crystal & space group & system & expt. & theory & result \\
\hline
RbTiSe$_{2}$ & R$\bar{3}$m & - & - & PBE & volumetric mass density 4.70 g/cc; cohesive energy 3.98 eV atom⁻¹; density of states at the Fermi level 0.35 per eV per atom \\
uranous oxide (UO$_{2}$) & Fm$\bar{3}$m & - & density = 10.96 g/cm³ (face-centred cubic) & r²SCAN+U & volumetric mass density 10.86 g/cc; energy above the lowest-energy combination of other phases -150 meV/atom \\
lithium hexaboride (LiB$_{6}$) & Pm$\bar{3}$m & - & - & PBE & volumetric mass density 1.68 g/cc; energy above the lowest-energy combination of other phases 160 meV/atom; cohesive energy 5.57 eV atom⁻¹; density of states at the Fermi level 0.16 per eV per atom \\
Cs$_{2}$Po & P$\bar{6}$2m & - & - & r²SCAN+rVV10 & volumetric mass density 4.83 g/cc; energy above the lowest-energy combination of other phases 8 meV/atom; cohesive energy 2.46 eV atom⁻¹ \\
KBeBr$_{2}$Cl & C2/m & - & - & r²SCAN+rVV10 & volumetric mass density 2.92 g/cc; energy above the lowest-energy combination of other phases 18 meV/atom; cohesive energy 3.48 eV atom⁻¹ \\
Th$_{2}$RhAuPb$_{2}$ & P6$_{3}$mc & - & - & r2SCAN & volumetric mass density 12.22 g/cc; cohesive energy 5.10 eV atom⁻¹; density of states at the Fermi level 0.02 per eV per atom \\
NaTbSe$_{2}$ & R$\bar{3}$m & - & - & r²SCAN+rVV10 & volumetric mass density 5.59 g/cc; energy above the lowest-energy combination of other phases -142 meV/atom \\
NbSiS4 & C2/m & - & - & r2SCAN & volumetric mass density 3.48 g/cc; cohesive energy 4.71 eV atom⁻¹; density of states at the Fermi level 0.189 per eV per atom \\
SrPd2Tl2 & I4/mmm & - & - & r2SCAN & volumetric mass density 9.34 g/cc; cohesive energy 3.24 eV atom⁻¹; density of states at the Fermi level 0.38 per eV per atom \\
FeSb$_{2}$O$_{3}$F$_{2}$ & Cmcm & - & - & r²SCAN+U & volumetric mass density 4.71 g/cc; energy above the lowest-energy combination of other phases 52 meV/atom \\
Zr2NbSb & I-42m & - & - & r2SCAN & volumetric mass density 7.67 g/cc; energy above the lowest-energy combination of other phases 132 meV/atom; cohesive energy 5.52 eV atom⁻¹; density of states at the Fermi level 1.00 per eV per atom \\
SrMgMnSb$_{2}$ & C2 & - & - & r2SCAN & volumetric mass density 4.64 g/cc; energy above the lowest-energy combination of other phases 8 meV/atom; cohesive energy 3.17 eV atom⁻¹ \\
lithium scandium oxide (LiScO$_{2}$) & I4$_{1}$/amd & - & - & r2SCAN & volumetric mass density 3.44 g/cc; cohesive energy 6.07 eV atom⁻¹ \\
RbPdCrF6 & Pmmm & - & - & r²SCAN+U & volumetric mass density 4.29 g/cc \\
CsCoCl3 & Pm-3m & - & - & r²SCAN+U+rVV10 & volumetric mass density 4.05 g/cc; energy above the lowest-energy combination of other phases 37 meV/atom \\
ordered BeGa$_{2.5}$Al$_{0.5}$I$_{6}$ & P2$_{1}$ & - & - & r²SCAN+rVV10 & volumetric mass density 4.43 g/cc; energy above the lowest-energy combination of other phases 48 meV/atom; cohesive energy 2.69 eV atom⁻¹ \\
antifluorite dirubidium selenide & - & -1.2% biaxial strain in the (001) plane & unstrained Rb2Se (Fm-3m): density = 3.22 g/cm³ & r2SCAN & volumetric mass density 3.226 g/cc; mean distance to the closest neighbouring atom 3.470 angstrom; shortest Rb–neighbor distance in the first coordination shell 3.470 angstrom; longest Rb bond length in the first coordination shell 3.470 angstrom; relative change in the (001) interplanar spacing 0.971 % \\
BaPtAs & P-6m2 & - & - & r2SCAN & volumetric mass density 8.65 g/cc; energy above the lowest-energy combination of other phases 21 meV/atom; cohesive energy 4.66 eV atom⁻¹; density of states at the Fermi level 0.55 per eV per atom \\
CuS6 & C2 & - & - & PBE & volumetric mass density 1.79 g/cc; energy above the lowest-energy combination of other phases 76 meV/atom; cohesive energy 3.11 eV atom⁻¹ \\
cubic rubidium lead trifluoride & - & - & - & r2SCAN & volumetric mass density 5.25 g/cc; energy above the lowest-energy combination of other phases 61 meV/atom; cohesive energy 3.88 eV atom⁻¹ \\
LiCu$_{3}$ZrS$_{4}$ & P$\bar{4}$3m & - & - & r2SCAN & volumetric mass density 3.96 g/cc; energy above the lowest-energy combination of other phases 56 meV/atom; cohesive energy 4.36 eV atom⁻¹ \\
FeBe$_{3}$ & P6$_{3}$/mmc & - & - & PBE & volumetric mass density 4.09 g/cc; energy above the lowest-energy combination of other phases 41 meV/atom; cohesive energy 4.19 eV atom⁻¹; density of states at the Fermi level 0.46 per eV per atom \\
TiTa2Be2 & P4/mbm & - & - & r2SCAN & volumetric mass density 10.18 g/cc; energy above the lowest-energy combination of other phases 54 meV/atom; cohesive energy 5.77 eV atom⁻¹; density of states at the Fermi level 0.62 per eV per atom \\
SbS2 & C2/m & - & - & r²SCAN+rVV10 & volumetric mass density 4.09 g/cc; energy above the lowest-energy combination of other phases 21 meV/atom; cohesive energy 3.23 eV atom⁻¹ \\